DFT results

orthorhombic Ba2Sb2Te5 (space group P2_12_12, orthorhombic) was studied in DFT-r2SCAN, where its total magnetic moment per atom equals 0.00 μ_B/atom.

monoclinic KAg3Te2 (potassium silver telluride) (space group C2/m, monoclinic) was studied in r2SCAN+rVV10, where its total magnetic moment per atom equals 0.00 μ_B/atom.

Within optB86b-vdW, monoclinic Eu2O6S (space group C2/c, monoclinic) is found to have a total magnetic moment per atom of 1.33 μ_B/atom.

Within r2SCAN+U, Li2AcPuF8 (space group I-4) is found to have a total magnetic moment per atom of 0.42 μ_B/atom.

Within DFT-r2SCAN, hexagonal TiNb3S6 (titanium niobium sulfide) (space group P6_322, hexagonal) is found to have a total magnetic moment per atom of 0.00 μ_B/atom.

Within DFT-r2SCAN, TiCrCu4Al2 (space group P4/mmm) is found to have a total magnetic moment per atom of 0.00 μ_B/atom.

Within DFT-r2SCAN, V2Mn4Ga3C3 (space group C2/c) is found to have a total magnetic moment per atom of 0.00 μ_B/atom.

Within DFT-r2SCAN, tetragonal BaCu4TiO17P4 (space group P4/nmm, tetragonal) is found to have a total magnetic moment per atom of 0.00 μ_B/atom.

tetragonal Sc4Mg3Al intermetallic (space group P4/mmm, tetragonal) was studied in DFT-r2SCAN, where its total magnetic moment per atom equals 0.10 μ_B/atom.

Within DFT-r2SCAN, tetragonal Mn3Co4Ge (manganese cobalt germanide) (space group I4/mmm, tetragonal) (remark: the magnetic order is undecided) is found to have a total magnetic moment per atom of 1.03 μ_B/atom.

Within DFT-r2SCAN, hexagonal TaBeAl intermetallic (space group P6_3/mmc, hexagonal) is found to have a total magnetic moment per atom of 0.00 μ_B/atom.

post-perovskite Fe2O3 (space group Cmcm, orthorhombic) (+1.2% (010) biaxial strain) was studied in DFT-r2SCAN, where its total magnetic moment per atom equals 1.99 μ_B/atom. When unstrained Fe2O3 (γ) is measured, the saturation moment per atom is 0.48 μB (0 K).

BaAuGaSe3 (space group P4/mcc) was studied in DFT-r2SCAN, where its total magnetic moment per atom equals 0.00 μ_B/atom.

tetragonal Ni6AlSn intermetallic (space group P4/mmm, tetragonal) was studied in DFT-r2SCAN, where its total magnetic moment per atom equals 0.00 μ_B/atom.

monoclinic RbCaTiCl6 (rubidium calcium titanium chloride) (space group C2/c, monoclinic) was studied in r2SCAN+U+rVV10, where its total magnetic moment per atom equals 0.11 μ_B/atom.

Within DFT-r2SCAN, tetragonal Nb2Cu intermetallic (space group P4/nmm, tetragonal) is found to have a total magnetic moment per atom of 0.00 μ_B/atom.